r2SCAN+U+rVV10 predicts that AgFeOBr2 (#59) has a magnetic moment per formula unit of 0.00 μB.
r²SCAN gives CuSe2O5 (#14) a net magnetic moment of 0.00 μB/formula unit.
r²SCAN predicts that Fe3Ni4 (I4/mmm) has a magnetic moment of 11.37 μB per formula unit.
r²SCAN predicts that Cu2ZnSnO4 (#164) (remark: another spin order may be lower) has a total magnetic moment of 0.56 μB per formula unit.
optB86b-vdW gives Po2Te (#151) a net moment per formula unit of 0.00 μB.
LDA gives HfVF6 (#225) (remark: other calculations of this phase find no net moment) a total magnetic moment of 3.00 μB/formula unit.
r2SCAN+rVV10 gives Na4O(OH)2 (#12) a magnetic moment of 0.00 μB per formula unit.
r²SCAN gives KCo2N2 (#140) a total magnetic moment of 0.00 μB per formula unit.